Simulation summary

CdC<sub>4</sub>N<sub>2</sub>H<sub>4</sub>Cl<sub>2</sub> [C2/m]; r2SCAN+rVV10; principal EFG component V<sub>zz</sub> at the Cl site -6.51 ×10²¹ V/m²; (V<sub>xx</sub> − V<sub>yy</sub>)/V<sub>zz</sub> at the Cl site 0.17; Cl NQCC (absolute value) 12.9 MHz; maximum chlorine nuclear quadrupole resonance (NQR) frequency 6.47 MHz
GdRuO4 [P-1]; r2SCAN meta-GGA; root mean square displacement (RMSD) of Gd along the crystallographic a axis at 298 K 0.065 Å; u<sub>rms</sub>(Gd) along b at 298 K 0.064 Å; Gd c-axis RMS displacement at 298 K 0.079 Å; root mean square displacement (RMSD) of Ru along the crystallographic a axis at 298 K 0.055 Å; u<sub>rms</sub>(Ru) along b at 298 K 0.055 Å; Ru c-axis RMS displacement at 298 K 0.058 Å
barium copper tin sulfide (BaCu<sub>2</sub>SnS<sub>4</sub>) [P3<sub>1</sub>21], V<sub>Cu</sub>; r2SCAN with HSE06 band edges; acceptor ionization energy (-/0) 0.07 eV; E<sub>CBM</sub> - E(-/0) 1.53 eV
Ca<sub>2</sub>YbCu<sub>2</sub>O<sub>4</sub>Cl<sub>2</sub> [I4/mmm]; r2SCAN+U; net magnetization 0.00 μB per atom
Hf3ZrO8 [I-42m], electrons; r2SCAN+SOC; peak τ-scaled power factor σS²/τ at 300 K 16 ×10¹⁰ W/(m K² s); peak τ-scaled power factor σS²/τ at 600 K 30 ×10¹⁰ W/(m K² s); peak τ-scaled power factor σS²/τ at 900 K 36 ×10¹⁰ W/(m K² s)
Ba<sub>2</sub>SrGa<sub>2</sub> [P-3m1]; GGA-PBEsol; softest optical mode frequency at q = 0 (negative if unstable) 56.70 cm-1; ρ<sub>ab</sub> (phonon-limited, 300 K) 110.2 uOhm cm; ρ<sub>ph</sub>(300 K) along c 92.23 uOhm cm; electron-phonon coupling strength λ 0.520; mean free path of electrons at 300 K 3.085 nm
CuHfO<sub>3</sub> [P6<sub>3</sub>/mmc]; r2SCAN+U; density ρ 8.68 g cm⁻³; signed distance to the hull of all other phases (positive above) 250 meV per atom
K<sub>2</sub>Mn(SO<sub>4</sub>)<sub>2</sub>·2H<sub>2</sub>O [P-1]; HSE06 hybrid DFT; calculated bandgap energy 5.87 eV
BaNi<sub>2</sub>As<sub>4</sub> [I4/mmm]; r2SCAN meta-GGA; ħω_p (intraband, unscreened) 3.18 eV; minimum unscreened plasma energy over polarizations 2.85 eV; ħω of the lowest plasmon 13.62 eV; negative of the ratio of the real to the imaginary part of the permittivity at 633 nm 0.20; solar energy absorption of an opaque layer 49 %; T<sub>lum</sub> (film thickness 10 nm) 34 %
La<sub>2</sub>ScPd<sub>2</sub> [P4/mbm]; r2SCAN meta-GGA (remark: elastically unstable); density ρ 7.06 g cm⁻³
InB<sub>5</sub>O<sub>8</sub>(OH)<sub>2</sub> [C2], at 600 K; r2SCAN meta-GGA; κ<sub>L</sub> ∥ a (within one 100 nm grain) 5.8 W/m·K; b-axis lattice thermal conductivity of a single 100 nm grain 5.8 W/m·K; κ<sub>L</sub> along c in a single 100 nm grain 4.5 W/m·K
wurtzite indium monoantimonide [P6<sub>3</sub>mc], Co<sub>i</sub>; the study of a defect (r2SCAN+rVV10, against HSE06's band edges); E<sub>f</sub>(defect) at E<sub>F</sub> = (E<sub>V</sub> + E<sub>C</sub>)/2 for the most favorable chemical potentials 1.79 eV; interstitial formation energy at mid-gap (elemental reference) 1.79 eV
Cu<sub>7</sub>In [Fm-3m]; PET-MAD-S 1.6 (machine-learned potential); V/N 12.7 Å^3/atom
Mo<sub>2</sub>SSe<sub>2</sub>Te [Pm], +1% biaxial strain in the (001) plane; HSE06+D3; V/N 21.0 Å^3/atom
Ge<sub>3</sub>HfO<sub>8</sub> [C2/m]; GGA-PBEsol; B<sub>0</sub> 228 GPa
Ca<sub>2</sub>Cu<sub>15</sub>Ag<sub>2</sub> [R-3m]; r2SCAN meta-GGA; average Ca Bader charge 1.41 e; average Cu Bader charge -0.17 e; average Ag Bader charge -0.16 e
B<sub>5</sub>CN<sub>4</sub> [I-4]; anisotropic Eliashberg theory in PBEsol; critical temperature within the anisotropic Migdal–Eliashberg formalism 44.1 K
HfCu<sub>4</sub>Zn [F-43m]; r2SCAN meta-GGA; DOS at the Fermi level (SOC included) 0.15 per eV per atom; SOC-corrected cohesive energy 4.01 eV per atom
Rb<sub>2</sub>PbCd<sub>2</sub>S<sub>4</sub> [C2/m]; HSE06 hybrid DFT; mean first-shell distance ⟨R⟩ for the S site 2.583 Å
BiZnO<sub>3</sub> [P-1]; r2SCAN meta-GGA; stiffness matrix element C<sub>24</sub> 4.1 GPa; stiffness matrix element C<sub>25</sub> 11.9 GPa; stiffness matrix element C<sub>26</sub> 5.9 GPa; stiffness matrix element C<sub>34</sub> -3.6 GPa; stiffness matrix element C<sub>35</sub> 12.2 GPa; stiffness matrix element C<sub>36</sub> 15.1 GPa
Y<sub>4</sub>Ga<sub>3</sub>Al [Pmm2]; r2SCAN meta-GGA; net magnetization 0.13 μB per atom
Li<sub>2</sub>CrPoO<sub>6</sub> [R3]; HSE06 hybrid DFT; calculated bandgap energy 2.44 eV
Y<sub>2</sub>Pd<sub>2</sub>Zn<sub>3</sub> [C2/m]; r2SCAN meta-GGA; shear modulus 33.8 GPa; elastic modulus (E) 90.6 GPa; Poisson's coefficient ν 0.34; density ρ 7.43 g cm⁻³; bulk modulus B 93.4 GPa; elastic anisotropy (universal index) 1.2
BaZrN2 [P4/nmm]; AMSET without the carriers' screening of phonons (r2SCAN's bands fitted to HSE06's, with spin-orbit coupling); AMSET-calculated hole mobility μ<sub>h</sub> at 600 K 7 cm²/(V s); AMSET-calculated p-type power factor maximized over carrier concentration at 600 K 13.2 μW/(cm K²); AMSET-predicted Seebeck coefficient α at n<sub>h</sub> = 10¹⁹ cm⁻³ and T = 600 K 416 μV/K; ZT_max (p-type, T = 600 K, κ<sub>ph</sub> assumed) 0.41; hole mobility μ<sub>h</sub> at 600 K along the second-highest-mobility axis (AMSET) 10 cm²/(V s); polar optical phonon scattering rate of holes in the pure crystal at 600 K 315.4 per ps
Ca2BN2Cl [Pnma], electrons; HSE06+SOC; peak τ-scaled power factor σS²/τ at 300 K 2.7 ×10¹⁰ W/(m K² s); peak τ-scaled power factor σS²/τ at 600 K 7.7 ×10¹⁰ W/(m K² s)
Hf2CBi [P63/mmc]; optPBE-vdW; density of states N(E) averaged over approximately E<sub>F</sub> ± 0.2 eV 0.453 states/eV per atom
η-AuSn<sub>4</sub> [Ccce]; r2SCAN meta-GGA; compliance coefficient S11 (0 K) 15.9 1/TPa; compliance coefficient S22 (0 K) 19.8 1/TPa; compliance coefficient S33 (0 K) 14.3 1/TPa; compliance coefficient S12 (0 K) -7.42 1/TPa; compliance coefficient S13 (0 K) -3.21 1/TPa; compliance coefficient S23 (0 K) -5.99 1/TPa
BaPtZn [P6<sub>3</sub>/mmc]; GGA-PBEsol (remark: doubtful); density of states N(E) averaged over approximately E<sub>F</sub> ± 0.4 eV 0.404 states/eV per atom
C<sub>15</sub>H<sub>6</sub>CuN<sub>7</sub>S [Pmn2<sub>1</sub>]; r2SCAN+rVV10; slope of E<sub>g</sub> versus pressure -47.0 meV/GPa; calculated bandgap volume deformation potential α<sub>V</sub> 0.76 eV; calculated V(∂E<sub>g</sub>^dir/∂V) 0.72 eV; bulk modulus B 16.2 GPa
titanium monosilicide (TiSi) [Pnma], no spin; r2SCAN meta-GGA; density ρ 4.28 g cm⁻³; cohesive energy (E<sub>coh</sub>) 5.31 eV per atom; DOS(E<sub>F</sub>) 0.536 per eV per atom; vs measured: TiSi (orthorhombic, Pnma): density = 4.24 g/cm³
RhTe [P63/mmc]; r2SCAN meta-GGA; density of states at the Fermi level 0.58 per eV per atom
CdAl<sub>4</sub>Sb<sub>4</sub>S [R3m]; r2SCAN and r2SCAN+rVV10; low-frequency dielectric constant 11.3